DFT results

- triclinic K2FeCr2O8·2H2O [P-1]: r2SCAN+U volume per atom 12.3 Å³/atom
- monoclinic Tl3CuZn2F9 [C2/m]: r2SCAN+U average Bader charge of Tl 0.89 e, average Bader charge of Cu 1.44 e, average Bader charge of Zn 1.52 e, average Bader charge of F -0.79 e